First-principles data

With r2SCAN+rVV10, we obtain for CsKMg2P2 (P4mm) an energy of formation of -0.80 eV/atom.
Calculations on FrFeF6 (R-3m, No. 166) with r2SCAN+U yield an energy of formation of -2.25 eV/atom.
Calculations on CaGa4 (C2/m, No. 12) with r²SCAN yield an energy of formation of -0.42 eV/atom.
Calculations on magnesium gallium selenide (MgGa2Se4) (P-42m, No. 111) with PBEsol yield an energy of formation of -0.75 eV/atom.
With r2SCAN+rVV10, we obtain for Sn2VO3(BO3) (P-1, No. 2) an energy of formation of -2.19 eV/atom.
With r2SCAN+U, we obtain for Li4NiSeO6 (C2, No. 5) an energy of formation of -1.72 eV/atom.
With r2SCAN+U, we obtain for ZnMnSnO4 (P4122, No. 91) an energy of formation of -1.90 eV/atom.
With r²SCAN, we obtain for WOF4 (P-1) an energy of formation of -2.74 eV/atom. Experimentally, WOF4 (C2/m) has a formation enthalpy of -1407 kJ/mol (298 K).
Calculations on MgHgO2 (R-3m, No. 166) with optB88-vdW yield an energy of formation of -1.83 eV/atom.
With r2SCAN+rVV10, we obtain for lutetium bromide (LuBr3) (R-3, No. 148) an energy of formation of -2.06 eV/atom.
Calculations on TaMoCN (Pmm2, No. 25) with r²SCAN yield an energy of formation of -0.73 eV/atom.
Calculations on HfTi2Cr2N5 (R-3m, No. 166) with HSE06 (remark: not the ground state) yield an energy of formation of -1.34 eV/atom.
With WC, we obtain for Ag4AlGa3Te8 (C2) (remark: doubtful: it includes the strain energy of another functional's geometry) an energy of formation of -0.24 eV/atom.
With MACE-MPA-0+D3(BJ) (machine-learned potential), we obtain for As4Te4SeS (P2/m, No. 10) an energy of formation of -0.06 eV/atom.
With r²SCAN, we obtain for LaScIr2Ga2 (P-3m1, No. 164) an energy of formation of -0.88 eV/atom.
Calculations on Li2Ga2Se3S (C2, No. 5) with PBEsol yield an energy of formation of -0.93 eV/atom.
Calculations on NiAs-type nickel(II) telluride with r2SCAN+rVV10 yield an energy of formation of -0.17 eV/atom. In the lab, it shows a formation enthalpy of -38 kJ/mol (298 K).
With r2SCAN+rVV10, we obtain for PbFCl-type barium hydride chloride an energy of formation of -1.92 eV/atom.
With r2SCAN+rVV10, we obtain for a chemically disordered alloy of CdSn(As1−xPx)2 (x = 0.25) (I-42d, No. 122) an energy of formation of -0.17 eV/atom.
With r²SCAN, we obtain for TiNb2S4 (C2/m, No. 12) an energy of formation of -1.41 eV/atom.
Calculations on Ge2S3Se (Cm) with HSE06+D3(BJ) yield an energy of formation of -0.41 eV/atom.
Calculations on calcium stannate (CaSnO3) (Pnma, No. 62) with r2SCAN+U yield an energy of formation of -2.59 eV/atom.
With r²SCAN, we obtain for La7Zn (Fm-3m, No. 225) an energy of formation of -0.02 eV/atom.
Calculations on SiSF2 (Pnna, No. 52) with r2SCAN+rVV10 yield an energy of formation of -2.36 eV/atom.